DFT results

At the DFT-r2SCAN level, ZnAg2TiS4 (space group No. 82) shows a lowest optical phonon frequency at Γ (imaginary shown as negative) of 36.14 cm⁻¹, an average high-frequency dielectric constant of 7.514 and an orientationally averaged refractive index in the long-wavelength limit of 2.741.
At the DFT-r2SCAN level, LaCuAl2Ga (space group No. 107) (ε_biax = -1.5% in the (001) plane) shows a lowest optical phonon frequency at Γ (imaginary shown as negative) of 109.9 cm⁻¹.
At the DFT (LDA) level, CdSnPAs (space group I212121) shows a lowest optical phonon frequency at Γ (imaginary shown as negative) of 48.71 cm⁻¹.
At the PET-OMat-S (machine-learned potential) level, Ta3Mn (space group Cmmm) (on the lattice of W3Mn) shows a lowest optical phonon frequency at Γ (imaginary shown as negative) of 84.97 cm⁻¹.
At the DFT-r2SCAN level, ordered HgS0.75Se0.25 (space group No. 8) shows a lowest optical phonon frequency at Γ (imaginary shown as negative) of 17.31 cm⁻¹.
At the DFT-HSE06 level, ZrNi2Si2 (space group No. 139) ((001) in-plane biaxial strain of +2.4%, no out-of-plane cell relaxation) shows a lowest optical phonon frequency at Γ (imaginary shown as negative) of 153.5 cm⁻¹.
According to DFT-PBEsol, Pt7Au (space group No. 225) has a lowest optical phonon frequency at Γ (imaginary shown as negative) of 82.78 cm⁻¹.
At the DFT-PBEsol level, PtCu2Al2 (space group No. 156) shows a lowest optical phonon frequency at Γ (imaginary shown as negative) of 103.5 cm⁻¹.
At the DFT-PBEsol level, GaAlBP3 (space group P3m1) (at 4 GPa) shows a lowest optical phonon frequency at Γ (imaginary shown as negative) of 75.20 cm⁻¹, a Tr(κ_L)/3 at 300 K of 33.38 W m-1 K-1, a κ_ph(300 K) perpendicular to the c axis of 38.16 W m-1 K-1, a lattice thermal conductivity in the c direction at 300 K of 23.80 W m-1 K-1 and an isotopically pure lattice thermal conductivity κ_pure at 300 K, averaged over x, y and z of 34.51 W m-1 K-1.
According to rVV10, Tl3Ga3SeS2Te3 (space group No. 1) (at p = 3 GPa) has a lowest optical phonon frequency at Γ (imaginary shown as negative) of 33.14 cm⁻¹.
According to MACE-MPA-0 (machine-learned potential), AgInGeSe4 (space group No. 82) (+1.5% uniaxial deformation along [001], cell otherwise fixed) has a lowest optical phonon frequency at Γ (imaginary shown as negative) of 45.40 cm⁻¹.
At the DFT-PBEsol level, KAgC2 (space group No. 123) shows a lowest optical phonon frequency at Γ (imaginary shown as negative) of 61.38 cm⁻¹, an average high-frequency dielectric constant of 3.519, an orientationally averaged refractive index in the long-wavelength limit of 1.876 and a double refraction (n_e − n_o) of 0.527.
According to r2SCAN+rVV10, SnSe2 (space group No. 166) (at p = 1.5 GPa) has a lowest optical phonon frequency at Γ (imaginary shown as negative) of 111.7 cm⁻¹.
At the PET-MAD-S 1.6 (machine-learned potential) level, InGa5As3Sb3 (space group No. 156) (ε_biax = +2.4% in the (0001) plane) shows a lowest optical phonon frequency at Γ (imaginary shown as negative) of 31.57 cm⁻¹.
At the DFT-r2SCAN level, ordered Ge0.7Si0.3 (space group No. 44) shows a lowest optical phonon frequency at Γ (imaginary shown as negative) of 70.27 cm⁻¹.
At the DFT-PBEsol level, ScInAl2N4 (space group No. 115) (at p = 2.5 GPa) shows a lowest optical phonon frequency at Γ (imaginary shown as negative) of 116.2 cm⁻¹.